Computed values

Q: What does r²SCAN give for monoclinic ThLaBa2O6 in No. 14?
A: The magnetic moment per formula unit is 1.0 μB.

Task: estimate the r2SCAN+rVV10 result for HgMoO4 in C2/c.
Answer: magnetic moment 0.00 μB/formula unit

Task: estimate the r2SCAN+rVV10 result for tetragonal AlMg2NaTe4 in No. 121.
Answer: magnetic moment per formula unit 0.00 μB

Q: What does r2SCAN+U give for triclinic MnBaP2O7 in No. 2?
A: The net magnetic moment is 0.00 μB per formula unit.

Q: What does r²SCAN give for tetragonal AgNiZr4 in No. 97?
A: The total spin moment is 0.00 μB/formula unit.

Q: What does HSEsol give for tetragonal Sm2CaSe4 in No. 122 (remark: 4f moments left out)?
A: The total magnetization per formula unit is 0.00 μB.

Task: estimate the r²SCAN result for tetragonal Ni2MgO3 in No. 139.
Answer: total magnetic moment 0.00 μB per formula unit

Task: estimate the optB86b-vdW result for monoclinic CrHf5N6 in No. 12 (remark: not the ground state).
Answer: total magnetization per formula unit 0.00 μB

Q: What does HSE06 give for trigonal Fe5NiRh4 in No. 156 (remark: another spin order may be lower)?
A: The net moment per formula unit is 19.29 μB.

Q: What does r²SCAN give for triclinic MoNaF4 in No. 2?
A: The total spin moment per formula unit is 0.00 μB.

Task: estimate the r²SCAN result for Na7Co4O12 in C2 (remark: the magnetic order is undecided).
Answer: net moment 5.00 μB/formula unit

Q: What does r²SCAN give for EuCu in Pm-3m?
A: The M_tot is 7.4 μB per formula unit.